Computed values

silver(I) selenide (space group Pnma) was studied in r2SCAN+rVV10, where its unit cell volume (12 atoms) equals 239.8 Å³.

Within MACE-MPA-0 (machine-learned potential), Ir2InGe (space group P4/mmm) is found to have a cell volume of 63.25 Å³, a number of atoms in the cell of 4 and a volume per atom of 15.81 Å³.

Within rev-vdW-DF2, AlBSb2 (space group C2/m) is found to have a conventional cell volume (Z = 4) of 353.5 Å³.

Within DFT (PBEsol), MnFeNiPt5 (space group Immm) is found to have a unit cell volume of 222.8 Å³ and a number of atoms in the cell of 16.

MgZn2SSe2 (space group Imm2) was studied in DFT (PBEsol), where its unit-cell volume equals 269.1 Å³ and its number of atoms in the cell equals 12.

Within r2SCAN meta-GGA, Cu3W13 (space group Amm2) is found to have a volume of the unit cell (Z = 2) of 489.2 Å³.

Within r2SCAN+rVV10, CaAl2Te4 (space group P4/nbm) is found to have a unit-cell volume of 438.1 Å³ and a number of atoms in the cell of 14.

Within PET-OMat-S (machine-learned potential), Ti3Cr2C2N3 (space group I4mm) is found to have a unit cell volume of 189.2 Å³ and a number of formula units Z of 2.

Ga5P2As3 (space group C2) was studied in GFN1-xTB (tight binding), where its unit cell volume equals 466.7 Å³, its number of atoms in the cell equals 20 and its volume per atom equals 23.34 Å³.

Within DFT (PBEsol), Rb2K2Zn2SiGe (space group Amm2) is found to have a volume of the conventional unit cell (16 atoms) of 507.2 Å³.

In6NP4As (space group P3m1) was studied in DFT (PBEsol), where its cell volume (12 atoms) equals 289.2 Å³.

Within DFT (PBEsol), K3PCl6 (space group Fm-3m) is found to have a unit cell volume (40 atoms) of 1173 Å³ and a volume per atom of 29.34 Å³.

TaW3 (space group Cmmm) was studied in PET-OMAD-S (machine-learned potential), where its cell volume V equals 129.0 Å³ and its number of formula units Z equals 2.

Ba2ZrTiO6 (space group Amm2) was studied in DFT (PBE), where its volume of the conventional unit cell (20 atoms) equals 289.8 Å³.

Within r2SCAN+rVV10, K2NaBiCl6 (space group P2_1/c) is found to have a cell volume of 562.2 Å³ and a number of atoms in the cell of 20.

Within r2SCAN meta-GGA, MoNi12Zn3 (space group P4/mmm) is found to have a conventional cell volume (16 atoms) of 178.2 Å³ and a volume per atom of 11.14 Å³.

BaZn2Ge2 (space group I4/mmm) was studied in DFT (PBEsol), where its unit cell volume (10 atoms) equals 209.2 Å³.

Ba2BiBr (space group R-3m) was studied in WC, where its unit cell volume (hexagonal axes) equals 494.8 Å³ and its number of formula units Z equals 3.

Within DFT (PBE), Na2SeO (space group P31m) is found to have a unit cell volume of 242.2 Å³ and a number of formula units Z of 3.

Ti4C3Si (space group Pmm2) was studied in SevenNet-l3i5 (machine-learned potential) (remark: doubtful: it relaxed to a cell whose proportions differ from the given one's by over 8%), where its unit cell volume (Z = 1) equals 96.93 Å³ and its volume per atom equals 12.12 Å³.

Within r2SCAN meta-GGA, Li2RuO3 (space group C2/m) is found to have a unit-cell volume of 208.8 Å³ and a number of atoms in the cell of 24.

SrAu2Ga2 (space group I4/mmm) was studied in r2SCAN meta-GGA, where its unit cell volume equals 215.3 Å³ and its number of atoms in the cell equals 10.

Within DFT (PBEsol), perovskite-type YRh3B (space group Pm-3m) is found to have a cell volume V of 71.44 Å³ and a number of atoms in the cell of 5.

fcc Ir (space group Fm-3m) was studied in DFT (PBEsol), where its volume of the conventional unit cell (4 atoms) equals 56.32 Å³.

CaAuGa (space group Imm2) was studied in PET-OMat-S (machine-learned potential), where its volume of the unit cell equals 264.4 Å³, its number of formula units Z equals 4 and its volume per atom equals 22.04 Å³.

BSi2As (space group I-42d) was studied in HSE06 hybrid DFT, where its unit-cell volume equals 258.4 Å³ and its number of atoms in the cell equals 16.

Within optB86b-vdW, gupeiite (triiron silicide) is found to have a unit cell volume (Z = 4) of 172.7 Å³.

Within PET-OMAD-S (machine-learned potential), pyrite-type lead(IV) oxide is found to have a volume of the unit cell (12 atoms) of 156.6 Å³.

Nb8AsP7 (space group Cmm2) was studied in r2SCAN meta-GGA, where its cell volume equals 517.2 Å³ and its number of formula units Z equals 2.

Within DFT-LDA, CaPb2Te3 (space group Immm) is found to have a volume of the conventional unit cell (Z = 2) of 380.7 Å³.

La17Sc15O48 (space group P-1) was studied in r2SCAN meta-GGA, where its unit-cell volume (Z = 1) equals 1086 Å³.

CaLaAl2Si2 (space group C2/m) was studied in r2SCAN+SOC, where its unit cell volume (Z = 2) equals 273.3 Å³.